Simulation summary

When a random alloy of Bi1.467Ga0.533Te3 (R-3m) is calculated with r2SCAN+rVV10 (remark: The cell didn't keep the structure that is given, since its atoms moved up to 1.1 Å from their sites, so its values are those of a distorted form), the mean lengths of the given structures bonds (Bi–Te) is 3.17 Å and the mean lengths of the given structures bonds (Ga–Te) is 3.11 Å.